DFT results

compound & symmetry & method & remark & result \\
\hline
hexagonal Hf(10-10) deposited on orthorhombic AlGaN2(010) [wurtzite (10-10)] & - & r2SCAN+rVV10 & this method failed a lab check: work of separation & work of separation 4.30 J/m^2 \\
rhombohedral Y2SiS & R-3m & r2SCAN & - & atomic volume 23.4 Å³ per atom \\